r2SCAN predicts that AuMn<sub>3</sub>N [P-4m2, no. 115] has a volume of 13.1 Å³ per atom. r2SCAN gives Al<sub>3</sub>FeSc<sub>3</sub>Si<sub>2</sub> [P-62m, no. 189] a mean field temperature of 528 K, a Curie Weiss temperature of -562 K, a magnon bandwidth of 157 meV and a fastest magnon speed of 93 km/s. r2SCAN predicts that Mn<sub>2</sub>ScSn<sub>2</sub> [I4/mmm, no. 139] has a states at the Fermi level per eV per atom of its element (Sc 3d) of 0.65, a states at the Fermi level per eV per atom of its element (Mn 3d) of 0.60, a states at the Fermi level per eV per atom of its element (Sn 5s) of 0.016 and a states at the Fermi level per eV per atom of its element (Sn 5p) of 0.13. r2SCAN gives GdIn<sub>3</sub>S<sub>6</sub> [P2<sub>1</sub>/m, no. 11] a field gradient Vzz (Gd) of 5.26 ×10²¹ V/m², a field gradient's asymmetry (Gd) of 0.67, a quadrupole coupling size (Gd) of 161 MHz and a highest NQR line (Gd) of 86.6 MHz. r2SCAN+rVV10 predicts that PtRb<sub>2</sub>SSe [Imm2, no. 44] has an energy above hull of 6 meV/atom, a cohesive energy of 3.79 eV/atom, a density of 5.82 g/cm³ and a formation energy with spin-orbit coupling of -1.062 eV/atom. r2SCAN predicts that the (O<sub>i</sub>–O<sub>i</sub>) defect complex in cubic O<sub>3</sub>Y<sub>2</sub> [Ia-3, no. 206] (remark: O_i–O_i(-4) is lower with its parts further apart) has a metastable transition level above valence band (-3/-4) of 1.84 eV. r2SCAN gives LiBO2 [I-42d] a rms displacement along one axis at 0 K (Li) of 0.079 Å, a rms displacement along one axis at 0 K (B) of 0.048 Å and a rms displacement along one axis at 0 K (O) of 0.048 Å. r2SCAN+rVV10 predicts that InTe<sub>3</sub>Y<sub>4</sub> [Cmmm, no. 65] has a volume of 29.5 Å³ per atom. r2SCAN gives PdPt<sub>2</sub>Sn<sub>6</sub> (10-10) [P-3m1, no. 164] (3.9-Å-thick slab) a theoretical band gap of 0.00 eV. r2SCAN with HSE06 band edges predicts that La<sub>Ga</sub> in Ga<sub>4</sub>LaNaS<sub>8</sub> [Fddd, no. 70] (32h site at (0.09, 0.3, 0.25)) has a unpaired electrons (charge +1) of 1 and a unpaired electrons (charge 0) of 0.00. r2SCAN+rVV10 gives F-43m AlSb(110) on I-42d ZnSiAs2(110) a work of separation of 0.93 J/m², a shortest distance across of 2.42 Å and an interface dipole of -0.24 eV. r2SCAN predicts that Au<sub>6</sub>Ba<sub>2</sub>GeIn [C2/m, no. 12] has a quadrupole coupling size (In) of 179 MHz, a highest NQR line (In) of 29.3 MHz, a field gradient Vzz (Ge) of -5.28 ×10²¹ V/m², a quadrupole coupling size (Ge) of 25.0 MHz and a highest NQR line (Ge) of 4.12 MHz. HSE06 predicts that HfO<sub>4</sub>Si [F-43m, no. 216] has a theoretical band gap of 6.30 eV. In experiments on HfO4Si (amorphous), the band gap is 6.0 eV. HSE06 gives Sb<sub>i</sub> in AgF<sub>6</sub>Sb [Ia-3, no. 206] a transition level above valence band (+3/+1) of 0.70 eV and a transition level below conduction band (+3/+1) of 3.04 eV. PET-OMat-S (machine-learned potential) gives Cu<sub>Ti</sub> in CGaTi<sub>2</sub> MAX phase (1 in every 16 substituted) a substitution energy of 3.07 eV. r2SCAN shifted to the HSE06 gap gives CrSbTe [P2<sub>1</sub>3, no. 198] a refractive index at long wavelengths of 4.19, an electronic permittivity of 17.5, a refractive index at 589 nm of 4.96, an onset of direct absorption at 1 per μm of 1.08 eV, a theoretical onset above band gap of 0.32 eV and an onset of direct absorption at 10 per μm of 1.53 eV. r2SCAN with HSE06 band edges predicts that As<sub>Se</sub> in Na<sub>2</sub>PtSe<sub>2</sub> [Cmc2<sub>1</sub>, no. 36] (Wyckoff position 4a (0, 0.22, 0.5)) (remark: further charges may be stable) has a zero phonon line (hole capture at charge -1) of 1.06 eV, a relaxation energy (hole capture at charge -1) of 0.28 eV, a mean phonon energy (hole capture at charge -1) of 20 meV, a lower bound on the Huang Rhys factor (hole capture at charge -1) of 13.8, a classical barrier to nonradiative capture (hole capture at charge -1) of 0.55 eV and an emission peak if radiative (hole capture at charge -1) of 0.78 eV. r2SCAN predicts that Cr<sub>2</sub>V<sub>6</sub>W [P-1, no. 2] has a theoretical band gap with spin-orbit coupling of 0.00 eV. r2SCAN+rVV10 predicts that C<sub>7</sub>H<sub>8</sub>N<sub>2</sub>S [P2<sub>1</sub>/c, no. 14] has a field gradient Vzz (S) of 21.6 ×10²¹ V/m², a field gradient's asymmetry (S) of 0.37, a quadrupole coupling size (S) of 36.2 MHz and a highest NQR line (S) of 18.5 MHz. r2SCAN with HSE06 band edges gives Cd vacancy in Cd2GeSiP4 [I-4] (site 2c at 0 0.5 0.25, in the growth that favours it most) (remark: further charges may be stable) a formation energy with Fermi level at valence band top (charge -2) of 3.51 eV. PBEsol gives Al<sub>3</sub>MnNi<sub>2</sub> [P4/mmm, no. 123] an elastic constant C33 of 191.1 GPa, an elastic constant C44 of 134.4 GPa, a largest spin moment on one atom of 2.071 μB, a Poisson's ratio (Hill average) of 0.276, a longitudinal speed of sound in a polycrystal of 6.902 km/s and a transverse speed of sound in a polycrystal of 3.840 km/s. HSE06 gives KEu(SO<sub>4</sub>)<sub>2</sub>·H<sub>2</sub>O [P2<sub>1</sub>/c, no. 14] a theoretical least direct gap of 2.93 eV. HSE06 gives C<sub>2</sub>Nb [P6/mmm, no. 191] a theoretical band gap of 0.00 eV. r2SCAN+rVV10 gives P42/mnm RuO2(100) on I41/a CaZnF4(001) a shortest distance across of 1.95 Å and an interface dipole of 0.10 eV. SevenNet-0 (machine-learned potential) gives S<sub>2</sub>SeSn<sub>6</sub>Te<sub>3</sub> (010) [C2/m, no. 12] (19.3-Å-thick slab) a surface energy of 0.19 J/m². r2SCAN gives Ag<sub>8</sub>In<sub>3</sub>Sr<sub>3</sub> [Immm, no. 71] a plasma frequency of 4.19 eV, a rms Fermi velocity of 5.91 ×10⁵ m/s, a resistivity times mean free path of 18.3 ×10⁻¹⁶ Ω m², a lowest plasma frequency of 4.05 eV, a highest plasma frequency of 4.44 eV and a resistivity times mean free path along best axis of 16.7 ×10⁻¹⁶ Ω m². r2SCAN+rVV10 gives a film of HfO<sub>2</sub>(210) (Pca2<sub>1</sub>) on InF<sub>3</sub>(01-12) (R-3c) a work of separation of 1.48 J/m², a shortest distance across of 2.03 Å and an interface dipole of 0.06 eV. r2SCAN predicts that Sb<sub>4</sub>Y<sub>5</sub>Zn (001) [I4/m, no. 87] has a work function of 3.88 eV. r2SCAN+rVV10 gives CdHgZn [C2/c, no. 15] a density of 10.27 g/cm³, an energy above competing phases of 37 meV/atom, a cohesive energy of 1.22 eV/atom and a states at Fermi level of 0.30 per eV per atom. HSE06+D3 predicts that (C<sub>6</sub>H<sub>16</sub>O<sub>2</sub>N<sub>4</sub>)F<sub>2</sub> [P2<sub>1</sub>/c, no. 14] has a magnetic moment of 0.00 μB per atom. r2SCAN+U gives O<sub>2</sub>V(M1) a site moments (V) of 0.82 μB. HSE06 predicts that Be on Al's site next to Ca on Al's site in wurtzite AlN [P63mc] has a transition level above valence band (0/-1) of 1.09 eV, a transition level below conduction band (0/-1) of 4.51 eV, a transition level above valence band (-1/-2) of 2.10 eV and a transition level below conduction band (-1/-2) of 3.50 eV.